DFT results

With LDA, we obtain for B2NAs (space group P-6m2, hexagonal) a unit cell volume of 51.43 Å³ and a number of formula units Z of 1.
With EAM (force field), we obtain for TiTa (space group Pmmn, orthorhombic) (remark: doubtful: it relaxed to a cell whose proportions differ from the given one's by over 8%) a volume of the conventional unit cell of 70.88 Å³, a number of atoms in the cell of 4 and a volume per atom of 17.72 Å³.